Crystal; Space group; Functional; Remark; Result
MgZr(BO3)2; P312; r2SCAN; -; net magnetic moment 0.00 μB per formula unit
orthorhombic AgCo₅F₁₂; Cmmm; r2SCAN; another spin order may be lower; total magnetic moment 3.26 μB/formula unit
hexagonal Bi₂SnPtRh₂; P6₃/mmc; r2SCAN+rVV10; -; magnetic moment per formula unit 0.00 μB
trigonal ScLa₂N₃; P3; r2SCAN; -; magnetic moment 0.00 μB per formula unit
eta-Cu₃Ti₃O; -; r2SCAN; -; magnetic moment 1.38 μB per formula unit
C6H6N2O8U; Pc; r2SCAN+rVV10; -; total magnetic moment 0.00 μB/formula unit
tetragonal Ga₄Co₆FeMn; I4/mmm; MS2; another spin order may be lower; total spin moment 10.07 μB/formula unit
Lu2FeCoC2; Pmmm; PBEsol; other calculations of this phase find no net moment; net magnetic moment 1.46 μB per formula unit
monoclinic CrCsP₂Se₇; C2; PBE; other calculations of this phase find no net moment; net moment per formula unit 3.00 μB
Tl4CrBr7; C2/m; r2SCAN+U+rVV10; -; magnetic moment per formula unit 3.06 μB
orthorhombic Cs₂SiP₂; Ibam; r2SCAN+rVV10; -; net moment 0.00 μB/formula unit
VFe5Si2; P4/mmm; r2SCAN; -; net moment per formula unit 0.00 μB
orthorhombic PtMnPbO₄; Pbam; r2SCAN; -; net magnetic moment 0.00 μB per formula unit
cubic Bi₃Ga₄As; P4̄3m; r2SCAN+rVV10; -; total magnetic moment 0.00 μB/formula unit
orthorhombic Mn₄V₃Ti; Fmmm; PBEsol; -; net moment per formula unit 0.43 μB
tetragonal CeOBiS₂; P4/nmm; rev-vdW-DF2; -; net magnetic moment 0.73 μB per formula unit
KAg2AsO4; I-42m; r2SCAN; -; net magnetic moment 0.00 μB per formula unit
TaNbMo; Fmm2; r2SCAN; -; total magnetic moment 0.00 μB per formula unit
orthorhombic CaSr₂Br₆; Pnnm; r2SCAN+rVV10; -; net magnetic moment 0.00 μB per formula unit
cubic Mn₄Ca₃Ge₄; I4̄3m; r2SCAN; -; magnetic moment per formula unit 0.00 μB
rhombohedral NbRuMn₂O₆; R3; r2SCAN+rVV10; "not the ground state; doubtful"; magnetic moment 9.0 μB per formula unit
orthorhombic PdPtFeMn; Cmmm; WC; another spin order may be lower; magnetic moment 7.12 μB per formula unit
BaVNiAsP; C2221; SOGGA; another spin order may be lower; total magnetic moment 0.99 μB per formula unit
Pt4NiCd; P4/mmm; HSE06; "doubtful; another spin order may be lower"; total magnetic moment per formula unit 1.77 μB